Computed values

Ag<sub>2</sub>Pb<sub>2</sub>S<sub>3</sub> (I2<sub>1</sub>3) | r²SCAN+rVV10 | conventional cell volume 629.4 Å³ | number of atoms in the cell 28
tetragonal BaO<sub>2</sub> (I4/mmm) | PBE | cell volume (Z = 2) 105.9 Å³
Al<sub>6</sub>CoRu<sub>3</sub> (P3m1) | PBEsol | volume of the unit cell (Z = 1) 147.9 Å³
Co<sub>4</sub>Ni<sub>5</sub> (I4/mmm) | PBEsol | cell volume 186.8 Å³ | number of atoms in the cell 18
AsS<sub>2</sub>Sc<sub>3</sub> (C2/m) | PET-OMAD-S (machine-learned potential) | unit cell volume (Z = 2) 215.9 Å³ | volume per atom 17.99 Å³
Mn<sub>3</sub>Pd<sub>4</sub>Te<sub>4</sub> (P-43m) | r2SCAN | volume of the unit cell (Z = 1) 242.4 Å³ | volume per atom 22.04 Å³
Ge<sub>2</sub>La<sub>2</sub>N<sub>5</sub>V (P-4) | r2SCAN | unit cell volume (Z = 2) 336.0 Å³ | volume per atom 16.80 Å³
CaZn2H3O3F3 (Cm) | SevenNet-0+D3(BJ) (machine-learned potential) | unit cell volume (Z = 2) 268.7 Å³ | volume per atom 11.20 Å³
GePt (R-3m) | PBE | volume of the conventional unit cell (hexagonal axes) 270.2 Å³ | number of atoms in the cell 12
AlCuTi<sub>2</sub> (Pmmm) | PBE | unit cell volume 61.11 Å³ | number of atoms in the cell 4
chalcopyrite As<sub>2</sub>CdSn | r2SCAN | unit cell volume 454.4 Å³ | number of atoms in the cell 16
Al<sub>3</sub>As<sub>2</sub>In<sub>2</sub>Sb<sub>3</sub> (Cm) | PET-MAD-S 1.6+D3(BJ) (machine-learned potential) | unit cell volume (20 atoms) 569.5 Å³